Calculated properties

hcp Au (P63/mmc)
functional: HSEsol
DOS near EF (about ±0.4 eV): 0.283 states/eV per atom

C₁₄H₁₀CdN₁₂S₂ (No. 15)
functional: hybrid DFT (HSE06)
theoretical band gap Eg: 3.71 eV

Ca₂SrGeN (No. 123)
functional: DFT (r2SCAN)
remark: metallic, and in good metals electrons carry most of the heat
bulk/shear modulus ratio: 1.42
P-wave velocity VP: 5.46 km/s
transverse elastic wave velocity vt: 3.29 km/s
Debye-averaged speed of sound: 3.64 km/s
characteristic Debye temperature Θ: 376 K
lower limit of lattice thermal conductivity: 0.81 W/(m·K)

diuranium pentoxide (No. 55)
functional: hybrid DFT (HSE06)
theoretical Eg^dir: 2.96 eV

NiCoNa₂O₄ (No. 12), shear strain of +5.4% between the [100] and [010] directions
functional: DFT-PBEsol
magnetic moment: 0.12 μB per atom

KTbS2 (R-3m), (11-20) surface, 8.0 Å film
functional: DFT-PBEsol
surface ionization potential: 3.56 eV

rock-salt BaTe (Fm-3m), Ba vacancy, in the growth that favours it most
functional: r2SCAN+rVV10 with HSE06 band edges
formation energy E_f of the defect with charge -1 for a Fermi level at the top of the valence band: 3.08 eV
formation energy E_f of the defect with charge -2 for a Fermi level at the top of the valence band: 3.84 eV

CaF₂(110) [Fm-3m]/RbAgO(110) [I4/mmm]
functional: r2SCAN+rVV10
ideal work of separation: 0.748 J/m²
shortest interfacial contact distance: 2.37 angstrom
dipole potential step across the interface: 1.16 eV

AlNiLa₃S₇ (No. 173), Au substituting for Ni (AuNi), 1 out of 4
functional: DFT (r2SCAN)
remark: not the ground state
net spin magnetic moment per cell: 5 μ_B
largest local magnetic moment (spin contribution): 1.418 μ_B

scheelite-type YVO4 (I41/a), V vacancy
functional: r2SCAN with HSE06 band edges
number of unpaired spins in charge state -5: 0.00

HgCeLaO₂ (No. 107)
functional: DFT (r2SCAN)
position of the reflectivity dip: 490 nm
reflectivity at the dip wavelength: 20 %

brownmillerite Sr2In2O5 (Ima2), -1.5% uniaxial strain along [010]
functional: DFT-PBEsol
electron band mass: 0.30 m_0